| crystal | functional | remark | result |
|---|---|---|---|
| RbCaF3(110)/BP(110) | r2SCAN+rVV10 | - | ideal work of separation (W_sep) 0.97 J/m2; shortest nearest-neighbour distance across the interface 1.48 Å; interface dipole -2.48 eV |
| HfMo2(110)/IrO2(100) | r2SCAN+rVV10 | - | ideal work of separation (W_sep) 5.67 J/m2; shortest nearest-neighbour distance across the interface 1.98 Å; contact potential difference -2.16 eV |
| TiC(100)/LaRh(010) | r2SCAN+rVV10 | - | ideal work of separation (W_sep) 1.99 J/m2; shortest nearest-neighbour distance across the interface 2.06 Å; contact potential difference 1.67 eV |
| TbAs(100)/TiSe2(0001) | r2SCAN+rVV10 | - | ideal work of separation (W_sep) 0.626 J/m2; shortest nearest-neighbour distance across the interface 3.06 Å; contact potential difference -1.54 eV |
| ZnO(0001)A/MoSe2(0001) | r2SCAN+rVV10 | - | ideal work of separation (W_sep) 0.566 J/m2; shortest nearest-neighbour distance across the interface 2.73 Å; interface dipole 0.510 eV |
| ZrGeTe4(010)/CuInS2(110) | r2SCAN+rVV10 | - | ideal work of separation (W_sep) 0.343 J/m2; shortest nearest-neighbour distance across the interface 3.00 Å; interface dipole -0.563 eV |
| Fm-3m Al(111) on P21 HfZrO4(10-2) [ferroelectric hafnia (210)] | r2SCAN+rVV10 | this method failed a lab check: work of separation | ideal work of separation (W_sep) 1.17 J/m2 |
| SrO(100)/La2SiO5(100) | r2SCAN+rVV10 | - | ideal work of separation (W_sep) 1.15 J/m2; shortest nearest-neighbour distance across the interface 2.43 Å; interface dipole -0.0605 eV |